First-principles data

Q: What does DFT (r2SCAN) give for a (001)-oriented surface of ZrTh₃Li₈Te₁₂ (C2)?
A: The γ_surf is 0.34 J/m².

Task: estimate the DFT (r2SCAN) result for a (21-31)-oriented surface of BiLa₆O₁₂ (R-3) (top layer O, then O and 2 O).
Answer: γ_surf 0.68 J/m²